First-principles data

Crystal & Symmetry & Method & Result \\
\hline
YFe$_2$Br$_8$ & Cm & r²SCAN+U+rVV10 & magnetic moment per formula unit 0.00 μB \\
K$_2$CrMnH$_7$ & Pca2$_1$ & r2SCAN & net magnetic moment 0.00 μB per formula unit \\